Calculated properties

Al2 Pd8 Zn1 (No. 71)
functional: r2SCAN meta-GGA
mean atoms-in-molecules (AIM) basin volume for Pd: 17.5 Å^3
mean atoms-in-molecules (AIM) basin volume for Zn: 11.2 Å^3
mean atoms-in-molecules (AIM) basin volume for Al: 6.0 Å^3

CsS2 (I-42d)
functional: r²SCAN+rVV10
mean atoms-in-molecules (AIM) basin volume for Cs: 39.3 Å^3
mean atoms-in-molecules (AIM) basin volume for S: 32.6 Å^3

Ag2 Mg7 Sr3 (No. 166)
functional: r2SCAN meta-GGA
mean atoms-in-molecules (AIM) basin volume for Sr: 24.0 Å^3
mean atoms-in-molecules (AIM) basin volume for Mg: 23.3 Å^3
mean atoms-in-molecules (AIM) basin volume for Ag: 49.7 Å^3

Ba1 La2 Ni1 (No. 166)
functional: r2SCAN meta-GGA
mean atoms-in-molecules (AIM) basin volume for Ba: 50.7 Å^3
mean atoms-in-molecules (AIM) basin volume for La: 38.2 Å^3
mean atoms-in-molecules (AIM) basin volume for Ni: 28.8 Å^3